Q: What does r2SCAN+rVV10 give for amorphous Si64Ca23Zr13 oxynitride with 44% N (remark: a learned potential made the glass)?
A: The Cahill-Pohl minimum thermal conductivity at 300 K is 1.2 W/(m K), the Cahill-Pohl minimum thermal conductivity at high temperature is 1.5 W/(m K), the longitudinal speed of sound is 6.99 km/s and the transverse speed of sound is 3.82 km/s.

Task: estimate the r2SCAN meta-GGA result for a neutral vacant carbon site (VC) in hexagonal CuSc4C2Sb (P-6m2, hexagonal) (periodic cell with 32 atoms).
Answer: mean outward shift of the defect site's first shell of neighbours 0.091 Å and largest shift of a host atom 0.429 Å

Q: What does PET-MAD-S 1.6 (machine-learned potential) give for tetragonal PdSr2H4 (I4/mmm, tetragonal)?
A: The lowest optical phonon at the zone centre (negative if imaginary) is 94.39 cm⁻¹.

Task: estimate the r2SCAN + SOC result for cubic AlZnIrTi (F-43m, cubic) (remark: The undoped crystal's own electrons and holes change the coefficient by 10 μV/K or more up to 10¹⁹ per cm³ at 600 K and up to 10²⁰ at 900 K, and the second set's often at heavier doping and lower temperature too. Those values hang on the gap, and on giving electrons and holes the same relaxation time. HSE06 gives these bands a gap of 0.71 eV).
Answer: undoped conductivity over relaxation time (300 K) 0.0027 ×10¹⁸ per Ω m s, undoped conductivity over relaxation time (600 K) 0.36 ×10¹⁸ per Ω m s and undoped conductivity over relaxation time (900 K) 2.5 ×10¹⁸ per Ω m s

Q: What does r2SCAN meta-GGA give for monoclinic Zr2HfSc3N6 (C2/m, monoclinic)?
A: The interband ε2 (3 eV) is 2.1 and the interband ε2 (5 eV) is 5.3.

Task: estimate the r2SCAN + SOC result for tetragonal ZnBaAsF (P4/nmm, tetragonal) (remark: The undoped crystal's own electrons and holes change the coefficient by 10 μV/K or more up to 10¹⁸ per cm³ at 600 K and up to 10¹⁹ at 900 K, and the second set's often at heavier doping and lower temperature too. Those values, of which some even have their sign reversed, hang on the gap, and on giving electrons and holes the same relaxation time. r2SCAN usually makes a gap too narrow. HSE06 gives these bands a gap of 0.91 eV).
Answer: undoped conductivity over relaxation time (300 K) 0.00017 ×10¹⁸ per Ω m s, undoped conductivity over relaxation time (600 K) 0.054 ×10¹⁸ per Ω m s and undoped conductivity over relaxation time (900 K) 0.47 ×10¹⁸ per Ω m s

Task: estimate the HSE06 hybrid DFT result for rhombohedral Ca2LiIO6 (R-3, rhombohedral).
Answer: calculated band gap 5.03 eV

Q: What does r2SCAN+rVV10 give for the orthorhombic HfSc2N (001) surface (Immm, orthorhombic)?
A: The work function is 3.35 eV.

Q: What does r2SCAN meta-GGA give for ScPd5Au6 (Immm)?
A: The nearest neighbours (Sc–Pd) is 2.79 Å and the nearest neighbours (Pd–Au) is 2.80 Å.

Q: What does r2SCAN meta-GGA give for tetragonal ZnMoTi2 (P4/mmm, tetragonal)?
A: The interband ε2 (0.5 eV) is 74, the interband ε2 (0.75 eV) is 31, the interband ε2 (1 eV) is 21, the interband ε2 (1.25 eV) is 20, the interband ε2 (1.5 eV) is 24 and the interband ε2 (2 eV) is 22.

Task: estimate the r2SCAN meta-GGA result for CoFeS4 (P2/m).
Answer: states at the Fermi level per eV per atom of its element (Co 3d) 0.42, states at the Fermi level per eV per atom of its element (Fe 3d) 0.22 and states at the Fermi level per eV per atom of its element (S 3p) 0.10

Task: estimate the r2SCAN+rVV10 result for trigonal ordered MoSe1.5S0.5 (P3m1, trigonal).
Answer: highest mode slope 2.9 cm-1/GPa, highest mode Gruneisen parameter 0.26, least Gruneisen parameter of modes from 50 cm-1 0.2 and bulk modulus 39 GPa